Simulation summary

Calculations on the TlInO2Br2 (010) surface (P2/c, No. 13) with band alignment in G0W0 (on r2SCAN's bands) yield a surface ionisation energy by G0W0 of 8.31 eV and a surface electron affinity by G0W0 at the most stable face of 5.69 eV. Calculations on the NbReO6 (01-15) surface (R3, No. 146) with band alignment in G0W0 (on r2SCAN's bands) yield a surface ionisation energy by G0W0 of 9.03 eV and a surface electron affinity by G0W0 at the most stable face of 5.74 eV. With band alignment in G0W0 (on r2SCAN's bands), we obtain for the BiTiO3Br (001) surface (C2/m, No. 12) a surface ionisation energy by G0W0 of 7.99 eV and a surface electron affinity by G0W0 at the most stable face of 3.93 eV. With band alignment in G0W0 (on r2SCAN's bands), we obtain for the (001) surface of ThOS (P4/nmm) a surface ionisation energy by G0W0 of 7.37 eV and a surface electron affinity by G0W0 at the most stable face of 4.79 eV. With band alignment in G0W0 (on r2SCAN's bands), we obtain for a (001) slab of arsenic oxychloride (AsOCl) (P4/nmm, No. 129) a surface ionisation energy by G0W0 of 8.70 eV and a surface electron affinity by G0W0 of 5.85 eV.